First-principles data

compound & symmetry & theory & remark & total spin moment [μB/formula unit] \\
\hline
rhombohedral Zr$_2$PTe & R3m & r²SCAN & - & 0.00 \\
rhombohedral PtNiCu$_2$ & R3m & LAK & another spin order may be lower & 0.97 \\
hexagonal LaNiGe & P$\bar{6}$m2 & r²SCAN & - & 0.00 \\
Ba2NiO2F2 & I4/mmm & AM05+U & doubtful: the run may have ended in a false, metastable or unconverged electronic or spin state; another spin order may be lower & 0.74 \\
ReW3S7Te & P3m1 & r²SCAN+D3(BJ)+SOC & another spin order may be lower & 0.56 \\
MnS2 & Fd-3m & PBE & - & 2.88 \\
hexagonal Ti$_3$MoN$_5$ & P$\bar{6}$m2 & r²SCAN & - & 0.00 \\
cubic VRe & Pm$\bar{3}$m & r²SCAN & - & 0.00 \\